First-principles data

formula	space group	functional	hyperbolic spectral bandwidth Δ(ħω) [eV]	⟨ε2^inter⟩ (800–2500 nm)
HfCuGa	P-6m2	r2SCAN	0.01	30
Ta2Co	I4/mcm	r2SCAN	0.00	53
Y3RuCu	Pmmn	r2SCAN	0.00	38
Cu5Zn	Amm2	r2SCAN	0.00	20
Ni3Pd5	P4/mmm	r2SCAN	0.00	38
ZrZnSb2	P4/mmm	r2SCAN	0.00	39
β-molybdenum digermanide	I4/mmm	r2SCAN	0.00	5.6
V4Mo5Cr	P4/mmm	r2SCAN	0.00	38
BaCu3Si2	C2/m	r2SCAN	0.00	26
CaGa3	P6_3/mmc	r2SCAN	0.00	41
LaMgAu2Ga	I-4m2	r2SCAN	0.00	37
SrIrGa	P-6m2	r2SCAN	0.00	21
Y2PdPt	P2_1/m	r2SCAN	0.00	33
Fe2Al	Cmcm	r2SCAN	0.00	36
Mg3Ag4Al	R-3m	r2SCAN	0.00	12
BaCo6As4	I4/mmm	r2SCAN	0.00	34